Simulation summary

At the r²SCAN+rVV10 level, W₅Ta₆Ti (space group No. 71) shows a calculated band gap of 0.00 eV.
According to r²SCAN+rVV10, ZnO (11-20) (P6₃mc) deposited on AlInP₂ (112) (P-4m2) [zincblende (110)] has a work of separation of 1.20 J/m², a shortest distance across of 1.68 Å and an interface dipole of 0.02 eV.
According to r²SCAN + spin-orbit coupling, hafnium tungstate (space group No. 164) has a valence spin splitting of 0.00 meV, a valence spin splitting coefficient α of 0.00 eV Å, a conduction spin splitting of 0.00 meV and a conduction spin splitting coefficient α of 0.00 eV Å.
According to hybrid DFT (HSE06), F-43m InP(110) on I-42d AgInSe2(110) (remark: not checked against measurements) has a valence offset (film less substrate) of 0.03 eV and a conduction offset (film less substrate) of 0.53 eV.
According to r²SCAN+U, AlIn₂FeO₆ (space group No. 146) has an elastic constant (C11) of 360 GPa, an elastic constant (C12) of 164 GPa, an elastic constant (C13) of 109 GPa, an elastic constant (C33) of 255 GPa, an elastic constant (C44) of 83.4 GPa and an elastic constant (C14) of 14.6 GPa.
At the GW (G₀W₀@r²SCAN) level, ZnBaB₂O₅ (space group No. 5) shows a calculated band gap of 6.55 eV.
At the r²SCAN+rVV10 level, WTaTe₄ (space group No. 8) shows a nearest neighbours (W–Te) of 2.73 Å and a nearest neighbours (Ta–Te) of 2.75 Å.
According to HSE06 + spin-orbit coupling, electrons in BaCuScTe3 (space group Cmcm) has a Seebeck coefficient at 300 K (doping 1e+18 per cm³) of -420 μV/K, a Seebeck coefficient at 300 K (doping 1e+19 per cm³) of -228 μV/K, a Seebeck coefficient at 300 K (doping 1e+20 per cm³) of -78 μV/K and a Seebeck coefficient at 300 K (doping 1e+21 per cm³) of -22 μV/K.
According to DFT (r2SCAN), ScAuS₂ (space group No. 160) has a mean Bader basin volume (Au) of 24.0 Å³, a mean Bader basin volume (Sc) of 10.0 Å³ and a mean Bader basin volume (S) of 24.1 Å³.
According to DFT (r2SCAN), Pt₆Y₂P (space group No. 166) has a bulk modulus of 187 GPa.
At the HSE06 + spin-orbit coupling level, the AlAs/GaP₁₋ₓSbₓ (x = 0.3125) heterojunction on GaAs(001) shows a hole barrier from the first layer into the second of -0.744 eV, a calculated first layer's gap of 1.971 eV and a calculated second layer's gap of 1.456 eV.
At the r²SCAN with HSE06's shift level, amorphous Sb37Te54Se9 (remark: a learned potential made the glass) shows a refractive index at 1550 nm of 4.884.
At the r²SCAN + spin-orbit coupling level, Zr₃Y₄O₁₂ (space group No. 1) shows a valence spin splitting of 0.00 meV and a conduction spin splitting of 0.00 meV.
At the DFT (r2SCAN) level, GaSiO₃ (space group No. 4) shows an energy of formation of -2.41 eV per atom.
At the r²SCAN+rVV10 level, Na2ZrBr6 (space group P-31m) shows an electrons per atom (filled shells, Zr 4d) of 2.5, an electrons per atom (filled shells, Br 4p) of 5.4 and a band centre from the valence band top (filled shells, Br 4p) of -1.37 eV.
At the r²SCAN + spin-orbit coupling level, Ga₂CoV (space group No. 123) shows an orbital moments (spins along a, V) of -0.005 μB and an orbital moments (spins along c, V) of -0.006 μB.
According to r²SCAN+rVV10 and r²SCAN, GaLaBa₂Se₅ (space group No. 2) has an electron Frohlich coupling of 2.01, an electron polaron binding of 44 meV, an electron polaron mass of 0.92 m_e, a hole Frohlich coupling of 2.40, a hole polaron binding of 54 meV and a hole polaron mass of 1.5 m_e.
At the DFT-LDA level, wulfenite (lead molybdate) (space group No. 88) shows an energy of formation of -2.07 eV per atom. Measurements on it find a formation enthalpy of -1051.9 kJ/mol (wulfenite, 298.15 K).
According to DFT (r2SCAN), IrRuRh₂Se₈ (space group No. 10) has a reflectance (450 nm) of 48 %, a reflectance (550 nm) of 46 %, a reflectance (633 nm) of 42 % and a reflectance (650 nm) of 42 %.
At the DFT (r2SCAN) level, the (102) face of Hf₂MgN₃ (space group No. 62) shows a surface energy of 1.66 J/m².
At the r²SCAN with HSE06 band edges level, Zr3Au on SiGe(110) (remark: this method failed its lab check) shows an electron barrier of 0.56 eV and a hole barrier of 0.47 eV.
According to r²SCAN+U, VFeMg₁₄O₁₆ (space group No. 47) has a mean Bader basin volume (Mg) of 4.5 Å³, a mean Bader basin volume (Fe) of 8.8 Å³, a mean Bader basin volume (V) of 9.3 Å³ and a mean Bader basin volume (O) of 13.8 Å³.
At the r²SCAN+U level, CuSr₂O₂F₂ (space group No. 139) shows a net moment of 0.00 μB per atom.
At the r²SCAN+rVV10 level, La₃As₂Se (space group No. 164) shows an absorption of a small sphere in water (400 to 700 nm) of 8.8 μm²/μm³ and an absorption of a small sphere in water (700 to 1350 nm) of 14 μm²/μm³.
At the DFT (r2SCAN) level, In₆PAs₅ (space group No. 21) shows a lowest optical phonon at the zone centre (negative if imaginary) of 53.05 cm⁻¹, a mean lattice thermal conductivity at 300 K of 24.21 W/(m K) and a mean lattice thermal conductivity at 300 K with a single isotope of each element of 24.25 W/(m K).
According to r²SCAN+U, Ca2MnFeO5 (space group Pnma) has a mean on site force constant (Ca) of 125 N/m, a mean on site force constant (Mn) of 324 N/m, a mean on site force constant (Fe) of 344 N/m and a mean on site force constant (O) of 181 N/m.
At the DFT (r2SCAN) level, LaRbF₄ (space group No. 123) shows a mean Bader basin volume (Rb) of 24.6 Å³, a mean Bader basin volume (La) of 18.3 Å³ and a mean Bader basin volume (F) of 15.7 Å³.
At the r²SCAN+rVV10 with HSE06 band edges level, F on S's site in Ba2TiS4 (space group Pnma) (site 4c at 0.19 0.25 0.4) (remark: further charges may be stable) shows a unpaired electrons (charge +1) of 0.00 and a unpaired electrons (charge 0) of 1.
According to DFT (PBEsol), NbP (space group R3m) (on the lattice of ZrP) has a resistivity times mean free path, ρλ (in the basal plane) of 10.53 10⁻¹⁶ Ω m² and a resistivity times mean free path, ρλ (along c) of 7.255 10⁻¹⁶ Ω m².
At the DFT (r2SCAN) level, Zn₂Rh₃Ge₂ (space group No. 166) shows an absorption of a small sphere in water (400 to 700 nm) of 19 μm²/μm³ and an absorption of a small sphere in water (700 to 1350 nm) of 6.6 μm²/μm³.
According to DFT (r2SCAN), CsRbCd2F6 (space group P4/mmm) has a hole mass (in the ab plane) of 1.2 m_e and a hole mass (along c) of 1.0 m_e.
According to r²SCAN+rVV10, C₁₂H₁₂O₆P₂Pb (space group No. 15) has an elastic constant (C44) of 18.2 GPa, an elastic constant (C55) of 7.5 GPa, an elastic constant (C66) of 8.2 GPa, an elastic constant (C15) of 6.1 GPa, an elastic constant (C25) of -0.7 GPa and an elastic constant (C35) of 0.0 GPa.